Simulation summary

crystal	symmetry	system	functional	remark	result
NiCu₃Ru₅	Imm2	under biaxial strain of -0.5% in the (001) plane	MACE-MPA-0 (machine-learned potential)	-	atomic volume 12.8 Å3/atom
Sr2CuO2Br	R-3m	-	DFT-r2SCAN	-	bulk modulus 53 GPa
MgTaSbO₆	P4₂nm	-	r²SCAN+rVV10	-	net spin moment 0.00 μB/atom
scheelite-type NaIO₄	-	-	DFT-r2SCAN	-	V_zz(Na) -0.025 ×10²¹ V/m²; EFG asymmetry parameter η at the Na site 0.00; magnitude of the Na quadrupole coupling constant 0.062 MHz; frequency of the uppermost Na NQR line 0.031 MHz; V_zz(I) 1.54 ×10²¹ V/m²; EFG asymmetry parameter η at the I site 0.00
Zn₂FeRh₃O₈	R3̄m	-	r²SCAN+U	-	shear modulus 60.1 GPa; Young's modulus E 163 GPa; Poisson's ratio ν 0.36; crystal density 6.77 g/cm3; bulk modulus (K) 195 GPa; universal anisotropy factor A_U 0.13
ZnAlAsS	R3m	under biaxial strain of -1.2% in the (0001) plane	DFT-r2SCAN	-	relative change in the (0001) interplanar spacing 0.615 %
K₂Fe(SO₄)₂·6H₂O Tutton salt	-	-	DFT-HSE06	-	computed minimum direct energy gap 4.34 eV
Ba2ZnSb2	Ibam	-	r²SCAN with spin–orbit coupling	The undoped crystal's own electrons and holes change the coefficient by 10 μV/K or more up to 10¹⁹ per cm³ at 600 K and up to 10¹⁹ at 900 K, and the second set's often at heavier doping and lower temperature too. Those values hang on the gap, and on giving electrons and holes the same relaxation time. r2SCAN usually makes a gap too narrow. HSE06 gives these bands a gap of 0.58 eV	undoped a-axis Seebeck coefficient at room temperature 425 μV/K; undoped a-axis Seebeck coefficient at 600 K 217 μV/K; undoped a-axis Seebeck coefficient at 900 K 130 μV/K; intrinsic Seebeck coefficient along the b axis at room temperature 54 μV/K; intrinsic Seebeck coefficient along the b axis at 600 K -62 μV/K; intrinsic Seebeck coefficient along the b axis at 900 K -102 μV/K
spinel CdSc₂Se₄	-	substitutional F impurity at the Se site, under the most favorable growth conditions for the defect	r²SCAN+rVV10 with HSE06 band edges	-	defect formation energy at the valence band maximum (q = +1) 0.12 eV; defect formation energy at the valence band maximum (q = 0) 1.46 eV
Mn3O4	I41/amd	-	r²SCAN+U	-	average net Bader charge per Mn atom 1.71 e; average net Bader charge per O atom -1.28 e
Cd₂Te₃O₈(112)	C2/c	-	DFT-r2SCAN	-	E_surf 0.41 J m⁻²
CuAl	C2/m	-	DFT-r2SCAN	-	plasma frequency 6.5 eV; r.m.s. band velocity at the Fermi level 0.96 ×10⁶ m/s; N(E_F) for both spins 0.23 per eV per atom; λ_ep 0.24; transport EPC parameter 0.27; energy below which phonons contribute 50% of the transport coupling constant λ_tr 17 meV